First-principles data

According to DFT-PBEsol, Ba3As2N (P-62m) has a conventional cell volume (12 atoms) of 353.5 Å³.
According to DFT-r2SCAN, TiMo<sub>2</sub>RuC<sub>2</sub> (Imm2) has a conventional cell volume (12 atoms) of 145.6 Å³ and a volume per atom of 12.13 Å³.
At the DFT-r2SCAN level, RbSrCd<sub>4</sub> (Imm2) shows a conventional cell volume (12 atoms) of 372.7 Å³ and a volume per atom of 31.06 Å³.
At the r2SCAN+D3(BJ) level, TeAsBr (P21/m) shows a conventional cell volume of 176.7 Å³ and a number of atoms in the cell of 6.
At the r2SCAN+D3(BJ)-ATM level, C<sub>4</sub>H<sub>8</sub>I<sub>4</sub>Sn (P-42<sub>1</sub>c) shows a conventional cell volume of 640.1 Å³ and a number of atoms in the cell of 34.
At the rev-vdW-DF2 level, AlB<sub>2</sub>Sb<sub>3</sub> (Cmcm) shows a conventional cell volume of 600.9 Å³, a number of atoms in the cell of 24 and a volume per atom of 25.04 Å³.
At the LAK level, NiAs-type molybdenum mononitride shows a conventional cell volume (4 atoms) of 41.23 Å³.
At the r2SCAN+U level, FeScRuO<sub>5</sub> (P2/m) shows a conventional cell volume (Z = 4) of 384.6 Å³.
According to PET-OMAD-S (machine-learned potential), TiTaSi<sub>4</sub> (C2/m) has a conventional cell volume (24 atoms) of 342.0 Å³.
At the MACE-MPA-0+D3(BJ) (machine-learned potential) level, SrCaTi<sub>2</sub>O<sub>6</sub> (P4mm) shows a conventional cell volume of 118.4 Å³ and a number of atoms in the cell of 10.
At the DFT-PBE level, Na<sub>8</sub>S<sub>3</sub>O (Pm-3m) shows a conventional cell volume of 255.5 Å³ and a number of formula units Z of 1.
According to MACE-MPA-0 (machine-learned potential), rhombohedral BiAlO<sub>3</sub> (R3c) has a conventional cell volume (hexagonal axes, 30 atoms) of 348.4 Å³.
At the r2SCAN+rVV10 level, SrLa<sub>4</sub>O<sub>2</sub>N<sub>3</sub> (R-3m) shows a conventional cell volume (hexagonal axes) of 536.7 Å³, a number of atoms in the cell of 30 and a volume per atom of 17.89 Å³.
According to DFT-HSE06, Zr5GeTa2C2 (I4/mmm) has a conventional cell volume of 357.5 Å³ and a number of formula units Z of 2.
At the DFT-r2SCAN level, CoRuP<sub>2</sub> (Pmn2<sub>1</sub>) shows a conventional cell volume (Z = 2) of 100.2 Å³.
According to PBE+D3(BJ), WMoS3Se (Cm) has a conventional cell volume of 215.2 Å³, a number of formula units Z of 2 and a volume per atom of 17.93 Å³.